GaAlO₃ (gallium aluminum oxide) in Cc, No. 9 was studied in BLYP, where its volume of the conventional unit cell (20 atoms) equals 272.1 Å³.
Within BEEF-vdW, Ni₈BC₃ in P422, No. 89 is found to have a volume of the conventional unit cell (Z = 1) of 106.1 Å³.
2H-CuGaO₂ in P6₃/mmc, No. 194 was studied in r²SCAN, where its volume of the conventional unit cell equals 87.66 Å³ and its number of formula units Z equals 2.
Ba₃CeNi₂O₉ (barium cerium nickel oxide) in P6₃/mmc, No. 194 was studied in HSE, where its volume of the conventional unit cell equals 407.4 Å³ and its number of formula units Z equals 2.
Within AM05, Sn2GePb9 in P3m1 is found to have a volume of the conventional unit cell (12 atoms) of 464.3 Å³.
B3N3I2 in Cm was studied in r2SCAN+rVV10, where its volume of the conventional unit cell (Z = 4) equals 557.4 Å³ and its volume per atom equals 17.42 Å³.
intermetallic ErMn₄Sn₂ in I4/mcm, No. 140 was studied in GGA-PBE, where its volume of the conventional unit cell (28 atoms) equals 486.6 Å³.
Within PBEsol+D3(BJ), Cd8SeTe7 in P-4m2 is found to have a volume of the conventional unit cell of 517.7 Å³ and a number of formula units Z of 1.
Sr₅GeTe₃ in Cmcm, No. 63 was studied in r2SCAN+rVV10, where its volume of the conventional unit cell equals 1364 Å³ and its number of formula units Z equals 4.
Within r²SCAN, Cu28Zn12Ga11 in R3m is found to have a volume of the conventional unit cell (hexagonal axes) of 1971 Å³, a number of atoms in the cell of 153 and a volume per atom of 12.88 Å³.
Within DFT-LDA, BaTi₄O₉ (barium titanium oxide) in Pmmn, No. 59 is found to have a volume of the conventional unit cell (Z = 2) of 334.6 Å³.
Within GGA-PBEsol, intermetallic Y₂Ag₂MgGa₂ in C2/m, No. 12 is found to have a volume of the conventional unit cell (14 atoms) of 287.8 Å³.
Within GAM, intermetallic Ta₅WMo₄ in P4/mmm, No. 123 is found to have a volume of the conventional unit cell (10 atoms) of 168.7 Å³ and a volume per atom of 16.87 Å³.
Within GGA-PBE, LaScO₃ (lanthanum scandium oxide) in P3m1, No. 156 is found to have a volume of the conventional unit cell (Z = 1) of 70.68 Å³.
Within vdW-DF-cx, GaBr₂ (gallium bromide) in Cm, No. 8 is found to have a volume of the conventional unit cell (12 atoms) of 391.2 Å³.
Within GGA-PBE, Mo₅CoB₄ (molybdenum cobalt boride) in P4/m, No. 83 is found to have a volume of the conventional unit cell of 109.3 Å³ and a number of atoms in the cell of 10.
Sr₂TeBr₂ in R-3m, No. 166 was studied in r2SCAN+D3(BJ), where its volume of the conventional unit cell (hexagonal axes, Z = 3) equals 554.4 Å³.
NiSn2O5 in Cc was studied in r2SCAN+U+rVV10, where its volume of the conventional unit cell equals 374.7 Å³ and its number of formula units Z equals 4.
Within r²SCAN, Mn₃TiN₃ (manganese titanium nitride) in P2/m, No. 10 is found to have a volume of the conventional unit cell (Z = 2) of 147.1 Å³.
Mn₅Se₈ (manganese selenide) in C2/m, No. 12 was studied in GGA-PBEsol, where its volume of the conventional unit cell equals 463.1 Å³ and its number of formula units Z equals 2.
Sn₂SbAuTe₅ in P3m1, No. 156 was studied in SevenNet-l3i5 (machine-learned potential), where its volume of the conventional unit cell equals 278.8 Å³ and its number of formula units Z equals 1.
intermetallic Li₂Ba₄Bi₃ in I4/mmm, No. 139 was studied in r²SCAN, where its volume of the conventional unit cell equals 1323 Å³ and its number of atoms in the cell equals 36.
Within HSE06+D3, BaCdOTe in P6₃mc, No. 186 is found to have a volume of the conventional unit cell of 215.4 Å³ and a number of formula units Z of 2.
Within PET-MAD-S 1.6 (machine-learned potential), In₂GaAlN₄ (indium gallium aluminum nitride) in P3m1, No. 156 is found to have a volume of the conventional unit cell of 105.3 Å³ and a number of formula units Z of 1.
GeSb₂SeTe₃ in R3m, No. 160 was studied in rev-vdW-DF2, where its volume of the conventional unit cell (hexagonal axes, Z = 3) equals 623.8 Å³.
Within vdW-DF2, VOCl in Pmmn, No. 59 is found to have a volume of the conventional unit cell of 105.1 Å³ and a number of formula units Z of 2.
intermetallic Sc₆Ag₅AuAl₆ in P3, No. 143 was studied in r2SCAN+D3(BJ)-ATM, where its volume of the conventional unit cell (18 atoms) equals 330.2 Å³ and its volume per atom equals 18.34 Å³.
Au₅InP (gold indium phosphide) in P4/mmm, No. 123 was studied in AM05, where its volume of the conventional unit cell equals 125.0 Å³, its number of formula units Z equals 1 and its volume per atom equals 17.86 Å³.
ZnCrF₆ (zinc chromium fluoride) in R-3, No. 148 was studied in HSE, where its volume of the conventional unit cell (hexagonal axes, Z = 3) equals 308.7 Å³.
Within r²SCAN, intermetallic BaNiGa in P2₁/c, No. 14 is found to have a volume of the conventional unit cell of 304.6 Å³, a number of formula units Z of 4 and a volume per atom of 25.38 Å³.
Within GGA-PBEsol, LaPdGe (lanthanum palladium germanide) in I4₁md, No. 109 is found to have a volume of the conventional unit cell of 269.2 Å³, a number of formula units Z of 4 and a volume per atom of 22.44 Å³.
PtSi (platinum silicide) in P2₁3, No. 198 was studied in r²SCAN, where its volume of the conventional unit cell equals 120.0 Å³ and its number of atoms in the cell equals 8.